Computed values

Pmc21 ScAlN2(010) [wurtzite (10-10)] on I4/mmm Ca4Sb2O(001) by r2SCAN+rVV10 → work of interfacial separation 1.08 J/m^2, shortest interatomic distance across the interface 2.52 Å, interface dipole potential step ΔV -1.53 eV
In(101)/rutile-structured MgF$_2$(110) by r2SCAN+rVV10 (remark: this method failed a lab check: a work of adhesion's change between two substrates) → work of separation (WoS) 0.400 J/m^2, work of adhesion (limited to the metal's work of cohesion) 0.404 J/m^2, contact angle 103 degrees
P63/mmc Cr2AlC(0001) on I-42m Cu2CdGeTe4(110) by r2SCAN+rVV10 (remark: this method failed a lab check: work of separation) → work of interfacial separation 2.85 J/m^2
FeCo(110)/WC(10$\bar{1}$0) junction by r2SCAN+rVV10 → work of interfacial separation 4.86 J/m^2, shortest interatomic distance across the interface 1.89 Å, junction contact potential -0.388 eV